Task: estimate the r2SCAN+U result for Cr4Li3O8 (R-3m).
Answer: net magnetization 0.0 μB/atom